AgIn5S4Se4 (space group P-42m) was studied in DFT (PBEsol), where its volume of the unit cell (14 atoms) equals 369.9 Å³ and its volume per atom equals 26.42 Å³.
Bi4SSe5 (space group Pm) was studied in PET-OMat-S+D3(BJ) (machine-learned potential), where its volume of the unit cell equals 279.4 Å³ and its number of formula units Z equals 1.
BiSnAg (space group F-43m) was studied in rSCAN, where its volume of the unit cell equals 330.6 Å³ and its number of atoms in the cell equals 12.
Within DFT (PBE), Li2YBaO5 (space group P4/mmm) is found to have a volume of the unit cell (9 atoms) of 112.0 Å³.
Within vdW-DF3-opt2, Cd4MgSe3S2 (space group C2) is found to have a volume of the unit cell of 538.7 Å³ and a number of formula units Z of 2.
CdK2Cs2As2 (space group R-3m) was studied in mBEEF, where its volume of the unit cell (hexagonal axes, Z = 3) equals 935.5 Å³.
MnNi2 (space group Fd-3m) was studied in OFR2 (remark: not the ground state), where its volume of the unit cell (24 atoms) equals 282.3 Å³.
Within DFT-LDA, TiSiN2O (space group Cc) is found to have a volume of the unit cell of 276.0 Å³ and a number of atoms in the cell of 20.
NaC (space group I41/acd) was studied in DFT (PBEsol), where its volume of the unit cell equals 560.1 Å³, its number of atoms in the cell equals 32 and its volume per atom equals 17.50 Å³.
Cs2Ni2CoS4 (space group Fmmm) was studied in r²SCAN0, where its volume of the unit cell (36 atoms) equals 884.4 Å³.
Within r2SCAN meta-GGA, Ga3Nb2Ti3 (space group P63/mcm) is found to have a volume of the unit cell of 270.6 Å³ and a number of atoms in the cell of 16.
Within EAM (force field), AlCu2 (space group P-3m1) is found to have a volume of the unit cell (6 atoms) of 80.73 Å³.
Within DFT (PBEsol), MnCrB8 (space group C2/m) is found to have a volume of the unit cell of 144.7 Å³, a number of formula units Z of 2 and a volume per atom of 7.234 Å³.
Within DFT (PBEsol), BaPtZn (space group P-6m2) is found to have a volume of the unit cell of 75.26 Å³ and a number of atoms in the cell of 3.
BiTlP2S6 (space group P21) was studied in DFT (PBE), where its volume of the unit cell equals 520.8 Å³ and its number of formula units Z equals 2.
Within r²SCAN+rVV10, Y2RuIn (space group P4/mmm) is found to have a volume of the unit cell of 91.48 Å³ and a number of formula units Z of 1.